First-principles data

Crystal  Symmetry  Case  Functional  Remark  Result
CaGe(SO4)3  R3c  -  r2SCAN  without LO-TO splitting  highest zone-center phonon frequency 1378 cm-1
MgBr2(0001) deposited on PbBr2(001)  -  -  r2SCAN+rVV10  -  work of separation 0.164 J/m²; shortest distance across 3.41 Å; interface dipole -0.0301 eV
PtGeS  Pca2_1  -  r2SCAN  -  net magnetic moment 0.00 μB/atom
K3ZnF6  P-1  -  r2SCAN  -  net magnetic moment 0.10 μB/atom
CdPSe2S  C2/m  freestanding sheet, 2-layer  r2SCAN+D3(BJ)  -  cleavage energy 0.29 J/m2
barium ditelluride  I4/mcm  Ba vacancy (V_{Ba}), defect formation energy minimized over growth conditions  r2SCAN+rVV10 with HSE06 band edges  further charges may be stable  formation energy with Fermi level in mid gap 0.47 eV
BaMgGaAl2  Imm2  -  r2SCAN  -  unscreened plasma energy of free electrons 3.92 eV; least unscreened plasma energy over polarisations 2.94 eV; lowest plasmon 11.53 eV; sunlight absorbed by an opaque piece 44 %; daylight through a 10 nm film 20 %; width of hyperbolic range 0.00 eV
ZrNbC2  P-3m1  -  MS1  -  formation energy -0.71 eV/atom
C16H20FeN14S2  P-1  hole-type charge carriers  HSE06+SOC  The holes are so heavy that they may hop rather than move in bands, which the calculation assumes  Seebeck coefficient at 600 K (doping 1e+18 per cm³) 758 μV/K; Seebeck coefficient at 600 K (doping 1e+19 per cm³) 559 μV/K; Seebeck coefficient at 600 K (doping 1e+20 per cm³) 360 μV/K; Seebeck coefficient at 600 K (doping 1e+21 per cm³) 156 μV/K
CuAlGeTe4  I-4  -  r2SCAN+rVV10  -  electron mass (in the ab plane) 0.49 m_e; electron mass (along c) 0.33 m_e
dolomite-type CaSn(BO3)2  -  -  r2SCAN  -  vibrational free energy (50 K) 99 meV/atom; vibrational free energy (100 K) 98 meV/atom; vibrational free energy (200 K) 91 meV/atom; vibrational free energy (298 K) 79 meV/atom; vibrational free energy (600 K) 12 meV/atom; vibrational free energy (1000 K) -129 meV/atom
Al-Si-O-N glass (cation ratio Al:Si = 55:45, N/(N+O) = 0.29)  -  -  r2SCAN+rVV10  a learned potential made the glass  mean Born charge (Al) 2.74 e; mean Born charge (N) -2.16 e; mean Born charge (O) -1.86 e; mean Born charge (Si) 3.15 e
CaCoOS  Cmc2_1  -  r2SCAN  -  lattice constant a 3.740 Å; lattice constant b 6.492 Å; lattice constant c 10.95 Å; density 3.673 g/cm³; mean distance to the nearest neighbour 2.072 Å
V6IrPd  Pm-3  -  r2SCAN  -  mean Bader charge (V) 0.72 e; mean Bader charge (Ir) -2.45 e; mean Bader charge (Pd) -1.84 e
Y2Ag3SnTe6  C2/m  -  r2SCAN+rVV10  -  states at Fermi level with spin-orbit coupling 0.20 per eV per atom
InSe(0001) (P-6m2)/trigonal La2O3(0001) interface  -  -  r2SCAN+rVV10 with HSE06 band edges  -  valence offset (film less substrate) 0.580 eV; conduction offset (film less substrate) -3.59 eV
PrCoGe  P4/nmm  -  r2SCAN  -  formation energy -0.58 eV/atom
Bi2AlS4I  C2/m  +2% biaxial strain in the (001) plane, other dimensions held  r2SCAN  -  onset of strong absorption (10 per μm) 2.579 eV; reflectance at 589 nm 30.75 %; refractive index at 589 nm 3.488; extinction coefficient at 589 nm 0.081; refractive index at 193 nm 1.406; extinction coefficient at 193 nm 1.296
Y10Ge3As3  P-62m  -  r2SCAN  -  electrons outside the atoms per formula unit 0.80
Ba3DyRhO6  R-3c  -  r2SCAN  -  distance to the next valence band 0.00 eV
La2MnNi9  P4/mmm  -  r2SCAN  -  electrons per atom (filled shells, Ni 3d) 8.9; band centre from the Fermi level (filled shells, Ni 3d) -1.76 eV
La2MgRh3Si4  P-4m2  -  r2SCAN  -  resistivity times mean free path along worst axis 35.0 ×10⁻¹⁶ Ω m²
ordered InP0.25As0.25Sb0.5  R3m  under 2 GPa  MACE-MPA-0+D3(BJ) (machine-learned potential)  -  lowest optical phonon at the zone centre (negative if imaginary) 23.77 cm⁻¹
PrInO3  Pnma  interstitial Pr, in the growth that favours it most  r2SCAN with HSE06 band edges  further charges may be stable  formation energy with Fermi level at valence band top (charge +2) 1.09 eV; formation energy with Fermi level at valence band top (charge +1) 4.13 eV; formation energy with Fermi level at valence band top (charge 0) 8.32 eV
Mg3InGaO6  R3m  (10-11) face  r2SCAN  -  surface energy 1.24 J/m2
Ni6AlAs  P4/mmm  -  r2SCAN  -  net magnetic moment 0.00 μB/atom
BiSiTe3  P-31m  (0001) face, top layer 3 Te, then Si, from the bulk band edges  r2SCAN+rVV10  -  surface ionization energy 5.04 eV
Ag2ZnSnS4  Aem2  -  WC  -  volume 22.8 Å³/atom
Pd2As  Cmc21  -  r2SCAN  -  superconducting gap 0.15 meV; gap spread 80 %; London penetration depth 85 nm; coherence length 370 nm; Sommerfeld coefficient with phonon enhancement 3.1 mJ/(K² mol of formula units); states of both spins at Fermi level 0.28 per eV per atom
Y3InSe6  Cmc21  -  derived from AMSET without the carriers' screening of phonons (r2SCAN's bands fitted to HSE06's, with spin-orbit coupling), and from the phonons' Boltzmann equation (r2SCAN+rVV10)  -  peak figure of merit with holes at 900 K for the lattice scaled from 300 K 0.38
BaSiF6(11-20) deposited on CuRhO2(01-12)  -  -  r2SCAN+rVV10  -  work of separation 0.891 J/m²; shortest distance across 2.17 Å; interface dipole -0.0206 eV
ScBi2Se4  R-3m  -  HSE06  -  calculated band gap 0.00 eV